First-principles data

Within optB88-vdW, PtHfS₂Se₂ (space group No. 10) is found to have a volume of the unit cell of 136.7 Å³ and a number of formula units Z of 1. SnRh₆Mo (space group No. 123) was studied in r2SCAN+SOC, where its volume of the unit cell equals 116.3 Å³, its number of atoms in the cell equals 8 and its volume per atom equals 14.54 Å³. L10 RhTi was studied in DFT (r2SCAN), where its volume of the unit cell (2 atoms) equals 29.52 Å³ and its volume per atom equals 14.76 Å³. YCa₂N₂ (space group No. 12) was studied in PET-OMat-S (machine-learned potential), where its volume of the unit cell (Z = 2) equals 202.2 Å³. Within DFT-PBE, Sn₆Ir₇Cr₄ (space group No. 229) is found to have a volume of the unit cell (34 atoms) of 606.6 Å³ and a volume per atom of 17.84 Å³. Al₄CdY (space group No. 216) was studied in DFT-PBEsol, where its volume of the unit cell equals 468.9 Å³ and its number of formula units Z equals 4. Co₂₁V₂C₆ (space group No. 225) was studied in DFT-PBE, where its volume of the unit cell equals 1090 Å³, its number of atoms in the cell equals 116 and its volume per atom equals 9.400 Å³. Al₂PAs (space group No. 31) was studied in GFN1-xTB (tight binding), where its volume of the unit cell equals 171.6 Å³ and its number of formula units Z equals 2. Within hybrid DFT (HSE06), Be₂Si₂Bi₃Sb (space group No. 5) is found to have a volume of the unit cell (Z = 2) of 419.7 Å³ and a volume per atom of 26.23 Å³. Within vdW-DF-cx, PbSi₃C₃Sn (space group No. 160) is found to have a volume of the unit cell (hexagonal axes) of 367.1 Å³, a number of formula units Z of 3 and a volume per atom of 15.30 Å³. Zn₄KP₃ (space group No. 166) was studied in DFT (r2SCAN), where its volume of the unit cell (hexagonal axes, Z = 3) equals 477.8 Å³ and its volume per atom equals 19.91 Å³. Within DFT (r2SCAN), FeNi₂Se₄ (space group No. 12) is found to have a volume of the unit cell (Z = 2) of 249.9 Å³.